r2SCAN with HSE06 band edges gives beryllium on the boron site in Mg2(BO3)F (space group Pnma) (under the most favorable growth conditions for the defect) a formation energy with Fermi level in mid gap of 0.78 eV.
r2SCAN with HSE06 band edges gives a nitrogen interstitial in Ca4GeN4 (space group P21/c) (under the most favorable growth conditions for the defect) a formation energy with Fermi level in mid gap of 1.67 eV.
r2SCAN+rVV10 with HSE06 band edges gives nickel on the molybdenum site in molybdenite (MoS2) (space group P63/mmc) (under the most favorable growth conditions for the defect) (remark: The perfect crystal gains by a distortion that a defect or a carrier set off in another calculation, so it is probably unstable at 0 K, and these numbers are for the undistorted form) a formation energy with Fermi level in mid gap of 2.97 eV.
r2SCAN with HSE06 band edges predicts that hydrogen in an interstitial position in Pb2O3 (space group P21/c) (μ_i fixed by the host's decomposition phases) (remark: further charges may be stable) has a formation energy with Fermi level in mid gap of 0.45 eV.
r2SCAN with HSE06 band edges gives the barium vacancy in Ba3(VO)2(PO4)4 (space group P-1) (chemical potentials from equilibrium with the compound's decomposition products, position 2i, (x, y, z) = (0.42, 0.79, 0.41)) (remark: further charges may be stable) a formation energy with Fermi level in mid gap of 3.14 eV.
r2SCAN+rVV10 with HSE06 band edges gives chlorine on the sulfur site in berndtite (SnS2) (space group P-3m1) (under the most favorable growth conditions for the defect) (remark: further charges may be stable) a formation energy with Fermi level in mid gap of -0.05 eV.
r2SCAN with HSE06 band edges gives the gallium vacancy in alpha-Ga4GeO8 (most favourable growth environment for this defect, position 4i, (x, y, z) = (0.46, 0, 0.28)) a formation energy with Fermi level in mid gap of 4.50 eV.
r2SCAN+rVV10 with HSE06 band edges predicts that the selenium vacancy in Ba3InSe4Br (space group I4/mcm) (under the most favorable growth conditions for the defect) has a formation energy with Fermi level in mid gap of 1.24 eV.
r2SCAN+rVV10 with HSE06 band edges predicts that hydrogen in an interstitial position in Ag3NbS4 (space group P-43m) (under the most favorable growth conditions for the defect) has a formation energy with Fermi level in mid gap of 2.14 eV.
r2SCAN with HSE06 band edges predicts that arsenic on the sulfur site in AgAlP2S6 (space group Fdd2) (Wyckoff site 16b, x = 0.01, y = 0.28, z = 0.84, growth conditions minimizing the defect formation energy) has a formation energy with Fermi level in mid gap of 1.37 eV.
r2SCAN with HSE06 band edges gives the magnesium vacancy in Sr2MgMoO6 (space group I4/m) (under the most favorable growth conditions for the defect) (remark: further charges may be stable) a formation energy with Fermi level in mid gap of 2.48 eV.
r2SCAN with HSE06 band edges predicts that tellurium on the antimony site in RhSbS3 (space group Pnma) (under the most favorable growth conditions for the defect) (remark: further charges may be stable) has a formation energy with Fermi level in mid gap of 0.86 eV.